| Crystal | Symmetry | Case | Functional | Remark | H binding energy (one added atom) [eV] | Change in cell volume induced by one extra hydrogen atom [Å^3] | Change in total magnetic moment of the cell on adding one H atom [μB] |
|---|---|---|---|---|---|---|---|
| intermetallic ErCoGa | Pnma | H in an interstitial position (H_i) | r²SCAN | 4f moments left out | 0.24 | 0.4 | 0.22 |
| Zr5In12Sn3 | I4/m | interstitial H | r²SCAN | - | -0.71 | 4.5 | 0.00 |
| Gd4NiTe2 | Pnma | interstitial H | r²SCAN | - | 1.02 | -0.9 | -0.80 |